Calculated properties

Compound	Space group	Functional	Average interband contribution to Im(ε) in the 800–2500 nm range
ZnRhSc	P-62m	r²SCAN	45
ThIr3B2	P6/mmm	r²SCAN	24
SnPtSc	P-62m	r²SCAN	16
NbTiHf	C2/m	r²SCAN	56
Ga₃Zn₃Ti₂	Pmmm	r²SCAN	13
AuAg₆Ge	Amm2	r²SCAN	63
Ni2PtCu2Zn2	C2/m	r²SCAN	40
PdIrNi₆	P4/mmm	r²SCAN	52